huntite-type YAl3B4O12, Be-for-B substitution, 9e site (0.56, 0, 0.5)
functional: r2SCAN with HSE06 band edges
remark: further charges may be stable
zero phonon line (electron capture at charge 0): 5.65 eV
relaxation energy (electron capture at charge 0): 1.39 eV
mean phonon energy (electron capture at charge 0): 89 meV
lower bound on the Huang Rhys factor (electron capture at charge 0): 15.6
classical barrier to nonradiative capture (electron capture at charge 0): 3.27 eV
emission peak if radiative (electron capture at charge 0): 4.26 eV

4H-SiC (P63mc), Sr-for-C substitution, Wyck. 2a, frac. coords. 0 0 0.19, most defect-favoring growth limit
functional: r2SCAN with HSE06 band edges
remark: further charges may be stable
formation energy with Fermi level at valence band top (charge -2): 19.50 eV

BaYSe2F (P4/mmm)
functional: r2SCAN+rVV10 shifted to the HSE06 gap
refractive index at long wavelengths: 2.24
electronic permittivity: 5.02
refractive index at 589 nm: 2.38
birefringence at long wavelengths: 0.263
birefringence at 589 nm: 0.351
onset of direct absorption at 1 per μm: 2.78 eV

P-4m2 AlGaAs2(112) [zincblende (110)] on Fd-3m Si(110), fit 3
functional: r2SCAN+rVV10
work of separation: 2.58 J/m²
shortest distance across: 2.37 Å
interface dipole: -0.350 eV

Y5La4Ca (C2/m)
functional: r2SCAN
cohesive energy: 3.79 eV/atom
density: 4.80 g/cm³

chalcopyrite CuGaSe2 (I-42d), (110) surface, ending in CuGaSe2 over CuGaSe2, from the bulk band edges
functional: r2SCAN
surface ionization energy: 5.06 eV

Ca4MgTe5 (R-3m)
functional: r2SCAN+rVV10
hole mass (in the ab plane): 0.77 m_e
hole mass (along c): 0.48 m_e

P2TeSe6 (R3), holes
functional: HSE06 + spin-orbit coupling
Seebeck coefficient at 900 K (doping 1e+18 per cm³): 745 μV/K
Seebeck coefficient at 900 K (doping 1e+19 per cm³): 548 μV/K
Seebeck coefficient at 900 K (doping 1e+20 per cm³): 350 μV/K
Seebeck coefficient at 900 K (doping 1e+21 per cm³): 154 μV/K

BeCu2SiTe4 (I-42m)
functional: r2SCAN+rVV10 and r2SCAN
remark: signs depend on the cell's orientation
piezoelectric stress coefficient (e14): -0.16 C/m²
piezoelectric stress coefficient (e36): -0.12 C/m²

Sr2Pt5Ga4 (Fmmm)
functional: r2SCAN
bulk modulus: 111 GPa

SnMgAg2S4 (I-4)
functional: HSE06 with spin-orbit coupling where it matters, averaged at 300 K, over all directions
mean hole mass in HSE06: 1.09 mₑ

Sn2AuPtSr(100) surface (P4/nmm), 9.4 Å thin film
functional: r2SCAN+rVV10
work function: 4.06 eV